DFT results

We ran harmonic phonons in HSE06 (as a correction to r2SCAN's) on TlPbZrNbO6 (space group R3m) (element: Zr) and found that its ratio of the lowest phonon gap's upper edge to its lower (1 if there is no gap) by HSE06 is 1.03, its zero-point energy by HSE06 is 53.3 meV per atom, its vibrational entropy at 298 K by HSE06 is 262 J/(mol K), its harmonic heat capacity at 298 K by HSE06 is 206 J/(mol K), its mean frequency of Zr's vibrations by HSE06 is 211 cm⁻¹ and its mean force constant of Zr by HSE06 is 301 N/m.